* ScZr3Ru4 (R-3m): r²SCAN unscreened plasma energy of the conduction electrons 5.15 eV, lowest bulk plasmon energy 11.56 eV, α_s (opaque sample) 46 %, visible transmittance T_vis at a film thickness of 10 nm 23 %, hyperbolic spectral bandwidth Δ(ħω) 0.00 eV, average imaginary part of the interband relative permittivity (800–2500 nm) 18
* rhombohedral CP3Sc8Se4 (R-3m, #166): r²SCAN unscreened plasma energy of the conduction electrons 3.71 eV, minimum Drude plasma frequency over polarization directions 3.03 eV, lowest bulk plasmon energy 18.33 eV, α_s (opaque sample) 62 %, visible transmittance T_vis at a film thickness of 10 nm 45 %, hyperbolic spectral bandwidth Δ(ħω) 0.15 eV
* orthorhombic Au3BaCa (Cmcm, #63): r²SCAN unscreened plasma energy of the conduction electrons 3.70 eV, minimum Drude plasma frequency over polarization directions 3.25 eV, lowest bulk plasmon energy 8.95 eV, quasi-static Q_LSPR (−ε_1/ε_2) at 633 nm 0.35, α_s (opaque sample) 47 %, visible transmittance T_vis at a film thickness of 10 nm 44 %
* Fe7Co (Im-3m): r²SCAN unscreened plasma energy of the conduction electrons 6.21 eV, lowest bulk plasmon energy 7.08 eV, quasi-static Q_LSPR (−ε_1/ε_2) at 633 nm 0.04, α_s (opaque sample) 39 %, visible transmittance T_vis at a film thickness of 10 nm 24 %, average imaginary part of the interband relative permittivity (800–2500 nm) 21
* cubic PdPt4Y (F-43m, #216): r²SCAN unscreened plasma energy of the conduction electrons 4.17 eV, α_s (opaque sample) 34 %, visible transmittance T_vis at a film thickness of 10 nm 15 %, average imaginary part of the interband relative permittivity (800–2500 nm) 49
* tetragonal Ba5FGe3 (I4/mcm, #140): r²SCAN unscreened plasma energy of the conduction electrons 1.73 eV, minimum Drude plasma frequency over polarization directions 0.78 eV, lowest bulk plasmon energy 8.82 eV, α_s (opaque sample) 60 %, visible transmittance T_vis at a film thickness of 10 nm 33 %, hyperbolic spectral bandwidth Δ(ħω) 0.15 eV
* monoclinic Au8Ga2In (C2/m, #12): r²SCAN unscreened plasma energy of the conduction electrons 6.37 eV, minimum Drude plasma frequency over polarization directions 5.86 eV, quasi-static Q_LSPR (−ε_1/ε_2) at 633 nm 0.90, α_s (opaque sample) 24 %, visible transmittance T_vis at a film thickness of 10 nm 22 %, hyperbolic spectral bandwidth Δ(ħω) 0.00 eV
* orthorhombic Cu5P2Sr (Immm, #71): r²SCAN unscreened plasma energy of the conduction electrons 4.56 eV, minimum Drude plasma frequency over polarization directions 4.31 eV, lowest bulk plasmon energy 15.45 eV, α_s (opaque sample) 51 %, visible transmittance T_vis at a film thickness of 10 nm 48 %, hyperbolic spectral bandwidth Δ(ħω) 0.00 eV
* hexagonal AlMg14Sb (P-6m2, #187): r²SCAN unscreened plasma energy of the conduction electrons 4.72 eV, minimum Drude plasma frequency over polarization directions 4.47 eV, lowest bulk plasmon energy 11.74 eV, quasi-static Q_LSPR (−ε_1/ε_2) at 633 nm 1.7, α_s (opaque sample) 16 %, visible transmittance T_vis at a film thickness of 10 nm 18 %
* tetragonal HfIr2Pd (P4/mmm, #123): r²SCAN unscreened plasma energy of the conduction electrons 5.50 eV, minimum Drude plasma frequency over polarization directions 4.88 eV, lowest bulk plasmon energy 10.47 eV, α_s (opaque sample) 42 %, visible transmittance T_vis at a film thickness of 10 nm 24 %, hyperbolic spectral bandwidth Δ(ħω) 0.00 eV
* tetragonal Ga3Ir4La2Zn (P-4m2, #115): r²SCAN unscreened plasma energy of the conduction electrons 3.42 eV, minimum Drude plasma frequency over polarization directions 2.88 eV, lowest bulk plasmon energy 13.79 eV, α_s (opaque sample) 43 %, visible transmittance T_vis at a film thickness of 10 nm 19 %, hyperbolic spectral bandwidth Δ(ħω) 0.00 eV
* hexagonal AlMgN2Ti4 (P-6m2, #187): r²SCAN unscreened plasma energy of the conduction electrons 2.44 eV, minimum Drude plasma frequency over polarization directions 1.45 eV, lowest bulk plasmon energy 15.10 eV, α_s (opaque sample) 46 %, visible transmittance T_vis at a film thickness of 10 nm 27 %, hyperbolic spectral bandwidth Δ(ħω) 0.00 eV
* monoclinic La3NRhTe (P2_1/m, #11): r²SCAN+rVV10 unscreened plasma energy of the conduction electrons 2.12 eV, minimum Drude plasma frequency over polarization directions 1.32 eV, lowest bulk plasmon energy 11.94 eV, α_s (opaque sample) 67 %, visible transmittance T_vis at a film thickness of 10 nm 44 %, hyperbolic spectral bandwidth Δ(ħω) 0.00 eV
* orthorhombic Cu2RhZr3 (Cmmm, #65): r²SCAN unscreened plasma energy of the conduction electrons 4.25 eV, minimum Drude plasma frequency over polarization directions 3.42 eV, lowest bulk plasmon energy 13.32 eV, quasi-static Q_LSPR (−ε_1/ε_2) at 633 nm 0.60, α_s (opaque sample) 37 %, visible transmittance T_vis at a film thickness of 10 nm 36 %
* Ti2CrNi (P4/mmm): r²SCAN unscreened plasma energy of the conduction electrons 4.45 eV, minimum Drude plasma frequency over polarization directions 3.89 eV, lowest bulk plasmon energy 15.46 eV, α_s (opaque sample) 43 %, visible transmittance T_vis at a film thickness of 10 nm 23 %, hyperbolic spectral bandwidth Δ(ħω) 0.00 eV
* monoclinic Cu3IrY3 (C2/m, #12): r²SCAN unscreened plasma energy of the conduction electrons 3.08 eV, minimum Drude plasma frequency over polarization directions 2.45 eV, lowest bulk plasmon energy 12.93 eV, quasi-static Q_LSPR (−ε_1/ε_2) at 633 nm 0.22, α_s (opaque sample) 41 %, visible transmittance T_vis at a film thickness of 10 nm 28 %
* monoclinic Al3Ta2 (C2/m, #12): r²SCAN unscreened plasma energy of the conduction electrons 4.09 eV, minimum Drude plasma frequency over polarization directions 3.11 eV, lowest bulk plasmon energy 19.14 eV, α_s (opaque sample) 46 %, visible transmittance T_vis at a film thickness of 10 nm 22 %, hyperbolic spectral bandwidth Δ(ħω) 0.00 eV
* hexagonal AgMg3Rh2Y3 (P-62m, #189): r²SCAN unscreened plasma energy of the conduction electrons 3.32 eV, minimum Drude plasma frequency over polarization directions 2.82 eV, lowest bulk plasmon energy 11.81 eV, quasi-static Q_LSPR (−ε_1/ε_2) at 633 nm 0.26, α_s (opaque sample) 35 %, visible transmittance T_vis at a film thickness of 10 nm 25 %
* orthorhombic C2Cr2Y (Fddd, #70): r²SCAN unscreened plasma energy of the conduction electrons 2.09 eV, minimum Drude plasma frequency over polarization directions 1.77 eV, lowest bulk plasmon energy 9.92 eV, α_s (opaque sample) 49 %, visible transmittance T_vis at a film thickness of 10 nm 31 %, hyperbolic spectral bandwidth Δ(ħω) 0.00 eV
* hexagonal ordered Ti2Sn0.5Ge0.5N (P-6m2, #187): r²SCAN unscreened plasma energy of the conduction electrons 4.82 eV, minimum Drude plasma frequency over polarization directions 2.64 eV, lowest bulk plasmon energy 16.10 eV, α_s (opaque sample) 41 %, visible transmittance T_vis at a film thickness of 10 nm 23 %, hyperbolic spectral bandwidth Δ(ħω) 0.00 eV
* tetragonal CuGe3La2Zn4 (P-4m2, #115): r²SCAN unscreened plasma energy of the conduction electrons 3.00 eV, minimum Drude plasma frequency over polarization directions 1.55 eV, lowest bulk plasmon energy 13.61 eV, α_s (opaque sample) 45 %, visible transmittance T_vis at a film thickness of 10 nm 19 %, hyperbolic spectral bandwidth Δ(ħω) 0.00 eV
* tetragonal Co3NiPt4 (I4/mmm, #139): r²SCAN unscreened plasma energy of the conduction electrons 6.34 eV, minimum Drude plasma frequency over polarization directions 5.64 eV, lowest bulk plasmon energy 22.68 eV, quasi-static Q_LSPR (−ε_1/ε_2) at 633 nm 0.25, α_s (opaque sample) 32 %, visible transmittance T_vis at a film thickness of 10 nm 15 %
* monoclinic Au6HfPd2 (C2/m, #12): r²SCAN unscreened plasma energy of the conduction electrons 4.61 eV, minimum Drude plasma frequency over polarization directions 4.46 eV, quasi-static Q_LSPR (−ε_1/ε_2) at 633 nm 0.03, α_s (opaque sample) 40 %, visible transmittance T_vis at a film thickness of 10 nm 23 %, hyperbolic spectral bandwidth Δ(ħω) 0.00 eV
* orthorhombic As2BaInK2 (Pmc2_1, #26): r²SCAN+rVV10 unscreened plasma energy of the conduction electrons 1.78 eV, minimum Drude plasma frequency over polarization directions 0.44 eV, lowest bulk plasmon energy 0.81 eV, onset of interband transitions 0.96 eV, above-plasmon transparency window width 0.15 eV, α_s (opaque sample) 69 %
* trigonal OSeV (P3m1, #156): r²SCAN+rVV10 unscreened plasma energy of the conduction electrons 2.65 eV, minimum Drude plasma frequency over polarization directions 0.96 eV, lowest bulk plasmon energy 19.14 eV, α_s (opaque sample) 58 %, visible transmittance T_vis at a film thickness of 10 nm 42 %, hyperbolic spectral bandwidth Δ(ħω) 0.00 eV
* orthorhombic GaV3 (Cmcm, #63): r²SCAN unscreened plasma energy of the conduction electrons 2.07 eV, minimum Drude plasma frequency over polarization directions 1.99 eV, lowest bulk plasmon energy 19.22 eV, α_s (opaque sample) 41 %, visible transmittance T_vis at a film thickness of 10 nm 18 %, hyperbolic spectral bandwidth Δ(ħω) 0.00 eV
* orthorhombic OsB2 (Pmmn): r²SCAN unscreened plasma energy of the conduction electrons 4.66 eV, minimum Drude plasma frequency over polarization directions 4.30 eV, α_s (opaque sample) 49 %, visible transmittance T_vis at a film thickness of 10 nm 18 %, hyperbolic spectral bandwidth Δ(ħω) 0.00 eV, average imaginary part of the interband relative permittivity (800–2500 nm) 13
* Sc3FeCo2 (P4/mmm): r²SCAN unscreened plasma energy of the conduction electrons 4.66 eV, minimum Drude plasma frequency over polarization directions 4.31 eV, lowest bulk plasmon energy 13.75 eV, α_s (opaque sample) 49 %, visible transmittance T_vis at a film thickness of 10 nm 28 %, hyperbolic spectral bandwidth Δ(ħω) 0.00 eV
* Hf3Rh2Si3 (Cmcm): r²SCAN unscreened plasma energy of the conduction electrons 3.19 eV, minimum Drude plasma frequency over polarization directions 3.08 eV, lowest bulk plasmon energy 19.80 eV, α_s (opaque sample) 49 %, visible transmittance T_vis at a film thickness of 10 nm 27 %, hyperbolic spectral bandwidth Δ(ħω) 0.00 eV